r²SCAN predicts that Sc$_2$GeSe (R$\bar{3}$m) has an interband part of Im ε(ω) at a photon energy of 0.5 eV of 11, an interband part of Im ε(ω) at a photon energy of 0.75 eV of 15, an interband part of Im ε(ω) at a photon energy of 1 eV of 13, an interband part of Im ε(ω) at a photon energy of 1.25 eV of 17, an interband part of Im ε(ω) at a photon energy of 1.5 eV of 17 and an interband part of Im ε(ω) at a photon energy of 2 eV of 14.
r²SCAN gives intermetallic Ag$_2$ZnGa$_2$ (Cmc2$_1$) an interband part of Im ε(ω) at a photon energy of 3 eV of 11 and an interband part of Im ε(ω) at a photon energy of 5 eV of 3.3.
r²SCAN predicts that Co$_2$RhSe$_6$ (cobalt rhodium selenide) (C2/m) has an interband part of Im ε(ω) at a photon energy of 0.5 eV of 21, an interband part of Im ε(ω) at a photon energy of 0.75 eV of 16, an interband part of Im ε(ω) at a photon energy of 1 eV of 22, an interband part of Im ε(ω) at a photon energy of 1.25 eV of 15, an interband part of Im ε(ω) at a photon energy of 1.5 eV of 17 and an interband part of Im ε(ω) at a photon energy of 2 eV of 25.
r²SCAN gives CsCl-type TmAu (Pm$\bar{3}$m) an interband part of Im ε(ω) at a photon energy of 0.5 eV of 40, an interband part of Im ε(ω) at a photon energy of 0.75 eV of 43, an interband part of Im ε(ω) at a photon energy of 1 eV of 40, an interband part of Im ε(ω) at a photon energy of 1.25 eV of 16, an interband part of Im ε(ω) at a photon energy of 1.5 eV of 7.5 and an interband part of Im ε(ω) at a photon energy of 2 eV of 4.6.
r2SCAN+rVV10 predicts that La$_6$P$_3$Se$_2$S (C2/m) has an interband part of Im ε(ω) at a photon energy of 0.5 eV of 7.6, an interband part of Im ε(ω) at a photon energy of 0.75 eV of 3.0, an interband part of Im ε(ω) at a photon energy of 1 eV of 1.3, an interband part of Im ε(ω) at a photon energy of 1.25 eV of 0.59, an interband part of Im ε(ω) at a photon energy of 1.5 eV of 0.38 and an interband part of Im ε(ω) at a photon energy of 2 eV of 0.70.
r²SCAN gives intermetallic Pt$_2$AgZn (R$\bar{3}$m) an interband part of Im ε(ω) at a photon energy of 3 eV of 10 and an interband part of Im ε(ω) at a photon energy of 5 eV of 6.6.
r²SCAN gives Mg3Pd4 (R-3) an interband part of Im ε(ω) at a photon energy of 3 eV of 7.7 and an interband part of Im ε(ω) at a photon energy of 5 eV of 4.5.
r²SCAN predicts that intermetallic Y$_3$ScIr$_4$ (P4/mmm) has an interband part of Im ε(ω) at a photon energy of 0.5 eV of 80, an interband part of Im ε(ω) at a photon energy of 0.75 eV of 72, an interband part of Im ε(ω) at a photon energy of 1 eV of 44, an interband part of Im ε(ω) at a photon energy of 1.25 eV of 28, an interband part of Im ε(ω) at a photon energy of 1.5 eV of 18 and an interband part of Im ε(ω) at a photon energy of 2 eV of 9.8.
r²SCAN predicts that CaRhCuSi2 (I-4m2) has an interband part of Im ε(ω) at a photon energy of 0.5 eV of 64, an interband part of Im ε(ω) at a photon energy of 0.75 eV of 54, an interband part of Im ε(ω) at a photon energy of 1 eV of 39, an interband part of Im ε(ω) at a photon energy of 1.25 eV of 19, an interband part of Im ε(ω) at a photon energy of 1.5 eV of 13 and an interband part of Im ε(ω) at a photon energy of 2 eV of 6.9.
r²SCAN predicts that RaNbO$_3$ (radium niobium oxide) (Pm$\bar{3}$m) has an interband part of Im ε(ω) at a photon energy of 0.5 eV of 1.2, an interband part of Im ε(ω) at a photon energy of 0.75 eV of 0.32, an interband part of Im ε(ω) at a photon energy of 1 eV of 0.13, an interband part of Im ε(ω) at a photon energy of 1.25 eV of 0.06, an interband part of Im ε(ω) at a photon energy of 1.5 eV of 0.02 and an interband part of Im ε(ω) at a photon energy of 2 eV of 0.00.
r²SCAN predicts that intermetallic TcRh$_6$Sn (P4/mmm) has an interband part of Im ε(ω) at a photon energy of 3 eV of 19 and an interband part of Im ε(ω) at a photon energy of 5 eV of 6.1.
r²SCAN predicts that tetragonal BaNi$_2$As$_2$ has an interband part of Im ε(ω) at a photon energy of 3 eV of 4.6 and an interband part of Im ε(ω) at a photon energy of 5 eV of 7.4.